First-principles data

compound, symmetry, functional, result
Cu2In5Mg4, "P2/m, #10", r²SCAN, electron occupation of the 3d subshell per copper atom 9.8; occupied Cu 3d band centre relative to EF -3.38 eV; electron occupation of the 5s subshell per indium atom 1.4; occupied In 5s band centre relative to EF -5.40 eV; electron occupation of the 5p subshell per indium atom 2.5; occupied In 5p band centre relative to EF -3.13 eV
C4FeLu2, "Ibam, #72", r²SCAN, electron occupation of the 5d subshell per lutetium atom 2.0; occupied Lu 5d band centre relative to EF -4.30 eV; electron occupation of the 4f subshell per lutetium atom 14; occupied Lu 4f band centre relative to EF -4.65 eV; electron occupation of the 3d subshell per iron atom 6.8; occupied Fe 3d band centre relative to EF -2.27 eV
CsMnGa2(PO4)3·2H2O, "C2/c, #15", r²SCAN+U, electron occupation of the 2p subshell per oxygen atom 5.0; DOS-weighted average of E − E_VBM over occupied O 2p states -4.06 eV
MoO2(HPO4)·H2O, "P2_1/m, #11", r²SCAN+rVV10, electron occupation of the 2p subshell per oxygen atom 4.9; DOS-weighted average of E − E_VBM over occupied O 2p states -2.72 eV
InNiTiZn, "F-43m, #216", r²SCAN, electron occupation of the 5s subshell per indium atom 1.3; occupied In 5s band centre relative to EF -7.36 eV; electron occupation of the 5p subshell per indium atom 3.1; occupied In 5p band centre relative to EF -3.88 eV
GdKO8Te2, "Cmcm, #63", r²SCAN, electron occupation of the 5s subshell per tellurium atom 0.7; DOS-weighted average of E − E_VBM over occupied Te 5s states -9.71 eV; electron occupation of the 5p subshell per tellurium atom 1.3; DOS-weighted average of E − E_VBM over occupied Te 5p states -5.53 eV; electron occupation of the 2p subshell per oxygen atom 5.0; DOS-weighted average of E − E_VBM over occupied O 2p states -2.49 eV
NiO6PbTl2, "C2, #5", r²SCAN+U, electron occupation of the 6p subshell per lead atom 0.9; occupied Pb 6p band centre relative to EF -3.91 eV; electron occupation of the 3d subshell per nickel atom 8.2; occupied Ni 3d band centre relative to EF -2.62 eV; electron occupation of the 2p subshell per oxygen atom 4.9; occupied O 2p band centre relative to EF -2.56 eV
I6Na2RbY, "C2, #5", r²SCAN+rVV10, electron occupation of the 4p subshell per rubidium atom 6.0; DOS-weighted average of E − E_VBM over occupied Rb 4p states -9.66 eV; electron occupation of the 4d subshell per yttrium atom 1.7; electron occupation of the 5p subshell per iodine atom 5.5; DOS-weighted average of E − E_VBM over occupied I 5p states -1.16 eV
TlAcTiS4, P21/m, r²SCAN+rVV10, electron occupation of the 3d subshell per titanium atom 2.7; electron occupation of the 3p subshell per sulfur atom 4.6; DOS-weighted average of E − E_VBM over occupied S 3p states -1.56 eV
Mn2Te4Zn, "Fd-3m, #227", r²SCAN+rVV10, electron occupation of the 3d subshell per zinc atom 10; occupied Zn 3d band centre relative to EF -7.43 eV; electron occupation of the 3d subshell per manganese atom 5.4; occupied Mn 3d band centre relative to EF -3.56 eV; electron occupation of the 5s subshell per tellurium atom 1.9; occupied Te 5s band centre relative to EF -11.39 eV
MnN, "C2/m, #12", r²SCAN, electron occupation of the 3d subshell per manganese atom 5.2; occupied Mn 3d band centre relative to EF -3.50 eV; electron occupation of the 2p subshell per nitrogen atom 4.4; occupied N 2p band centre relative to EF -4.85 eV
NaNbO3, "Pmn2_1, #31", r²SCAN, electron occupation of the 4d subshell per niobium atom 2.5; DOS-weighted average of E − E_VBM over occupied Nb 4d states -3.53 eV; electron occupation of the 2p subshell per oxygen atom 4.9; DOS-weighted average of E − E_VBM over occupied O 2p states -2.08 eV
F7GeLa, "P2_1/c, #14", r²SCAN, electron occupation of the 4p subshell per germanium atom 0.7; DOS-weighted average of E − E_VBM over occupied Ge 4p states -3.83 eV; electron occupation of the 2p subshell per fluorine atom 5.5; DOS-weighted average of E − E_VBM over occupied F 2p states -1.45 eV
Ge2MgO8Sr3, "C2/c, #15", r²SCAN, electron occupation of the 4s subshell per germanium atom 0.5; DOS-weighted average of E − E_VBM over occupied Ge 4s states -6.25 eV; electron occupation of the 4p subshell per germanium atom 1.0; DOS-weighted average of E − E_VBM over occupied Ge 4p states -3.31 eV; electron occupation of the 2p subshell per oxygen atom 5.2; DOS-weighted average of E − E_VBM over occupied O 2p states -1.60 eV
As4Bi6O20Zn, "P1, #1", r²SCAN, electron occupation of the 6s subshell per bismuth atom 1.8; DOS-weighted average of E − E_VBM over occupied Bi 6s states -7.81 eV; electron occupation of the 6p subshell per bismuth atom 1.3; DOS-weighted average of E − E_VBM over occupied Bi 6p states -3.43 eV; electron occupation of the 3d subshell per zinc atom 9.9; DOS-weighted average of E − E_VBM over occupied Zn 3d states -4.58 eV
Sr2CaPd4Sb3, P-4m2, r²SCAN, electron occupation of the 4d subshell per palladium atom 9.5; occupied Pd 4d band centre relative to EF -3.14 eV; electron occupation of the 5s subshell per antimony atom 1.7; occupied Sb 5s band centre relative to EF -9.79 eV; electron occupation of the 5p subshell per antimony atom 4.0; occupied Sb 5p band centre relative to EF -3.07 eV